First-principles data

With PET-OMAD-S (machine-learned potential), we obtain for wurtzite indium(III) phosphide a volume of the unit cell (Z = 2) of 101.7 Å³.
With r2SCAN+rVV10, we obtain for Hg$_3$BeTe$_4$ in P-43m a conventional cell volume of 250.1 Å³, a number of formula units Z of 1 and a volume per atom of 31.26 Å³.
Calculations on bismuth disulfide in P6$_3$/mmc with r2SCAN+D4 yield a cell volume (6 atoms) of 145.2 Å³.
Calculations on Nb$_4$W$_5$ in I4/mmm with PBEsol yield a conventional cell volume of 294.6 Å³, a number of atoms in the cell of 18 and a volume per atom of 16.36 Å³.
Calculations on Ba$_2$ZrSnO$_6$ in Fm-3m with r2SCAN yield a unit-cell volume (Z = 4) of 578.3 Å³ and a volume per atom of 14.46 Å³.
With MACE-MPA-0 (machine-learned potential), we obtain for NpSe in Pm-3m a volume of the unit cell of 43.99 Å³ and a number of atoms in the cell of 2.
Calculations on ReIr$_3$ in P6$_3$/mmc with r2SCAN yield a cell volume (Z = 2) of 114.0 Å³.
With r2SCAN, we obtain for Mg$_3$ZnS$_4$ in R3m a cell volume V (hexagonal axes) of 523.2 Å³ and a number of formula units Z of 3.
With PBEsol, we obtain for plattnerite (lead(IV) oxide) a unit cell volume of 85.20 Å³ and a number of atoms in the cell of 6.
With r2SCAN, we obtain for ScTi$_2$TaO$_8$ in I-4m2 a unit cell volume (Z = 2) of 281.9 Å³.
Calculations on LaNiAs$_2$ in P4/nmm with r2SCAN yield a unit-cell volume (Z = 2) of 163.7 Å³ and a volume per atom of 20.46 Å³.
Calculations on Au$_3$Cu$_5$ in Cmmm with BEEF-vdW yield a unit-cell volume (Z = 2) of 236.3 Å³.